Calculated properties

Formula, Space group, Theory, States at Fermi level with spin-orbit coupling [per eV per atom]
Pd3AuSn, C2/c, r2SCAN meta-GGA, 0.39